| formula | space group | theory | perceptual lightness L* | CIELAB a* | b* (CIELAB color) | CIELAB chroma C* |
|---|---|---|---|---|---|---|
| Mg₄Ag₅Zn | P4/mmm, No. 123 | DFT (r2SCAN) | 87 | -3 | -5 | 6 |
| HfNbSi | P4/nmm | DFT (r2SCAN) | 76 | 3 | -3 | 4 |
| Au2NiAl | P4mm | DFT (r2SCAN) | 81 | 3 | 9 | 9 |
| CoPt7 | Fm-3m | DFT (r2SCAN) | 88 | 0.00 | 3 | 3 |
| Zr2InSb2 | P4/mbm | DFT (r2SCAN) | 74 | 4 | -1 | 4 |
| Pr3Sn | Pm-3m | DFT (r2SCAN) | 81 | 4 | 7 | 8 |
| CaNb₃S₆ | P6₃22, No. 182 | DFT (r2SCAN) | 66 | -2 | -4 | 5 |
| Y₂PdSe | Cmcm, No. 63 | DFT (r2SCAN) | 70 | -1 | 14 | 14 |
| Ca₃Mg₃In₂ | P-62m, No. 189 | DFT (r2SCAN) | 85 | 3 | 4 | 5 |
| W₆AlSi | Pm-3, No. 200 | DFT (r2SCAN) | 80 | -2 | -1 | 2 |
| BaIrAsF | P4/nmm, No. 129 | DFT (r2SCAN) | 64 | -5 | 0.00 | 5 |
| CuGa₂ | Fm-3m, No. 225 | DFT (r2SCAN) | 84 | -7 | -13 | 15 |
| W₂MoNiB₃ | Cmcm, No. 63 | DFT (r2SCAN) | 80 | 0.00 | 3 | 3 |
| Ag₆ZnIn | R-3, No. 148 | DFT (r2SCAN) | 91 | 1 | 0.00 | 1 |
| Y₄InS₂ | Cmcm, No. 63 | r²SCAN+rVV10 | 73 | -3 | 6 | 7 |
| ZrP2 | I4/mcm | DFT (r2SCAN) | 72 | -1 | -3 | 4 |